Calculated properties

1. ordered SnS₀.₅Se₁.₅ (Cm, monoclinic), atomically thin sheet, 2 layers: HSE06+D3 cleaving energy 0.2 J/m2
2. SbTeCl (P3m1, trigonal), atomically thin sheet, 2 layers: PET-OMAD-S+D3(BJ) (machine-learned potential) cleaving energy 0.5 J/m2
3. Bi2Sb4Se3Te6 (Cm), sheet, 1 layer: r2SCAN+D3(BJ) cleaving energy 0.3 J/m2
4. HfTeSe4 (P2/m), sheet, 2 layers: PET-OMAD-S+D3(BJ) (machine-learned potential) cleaving energy 0.6 J/m2